Q: What does r²SCAN give for BaCoN₃ in C2/m, no. 12 (remark: without LO-TO splitting)?
A: The top optical phonon is 1913 cm-1.

Q: What does r²SCAN give for Cs₂Pb(TeO₃)₂ in R-3m, no. 166?
A: The mean electron mass is 0.75 m_e.